Computed values

HSEsol gives Ag$_2$Au$_3$In$_4$ (space group P3m1) an electronic DOS in a window of about ±0.4 eV centered on the Fermi energy of 0.303 states/eV per atom.
r²SCAN gives Bi$_2$Hf$_3$P$_2$Zr (space group P3m1) an electronic DOS in a window of about ±0.4 eV centered on the Fermi energy of 0.300 states/eV per atom.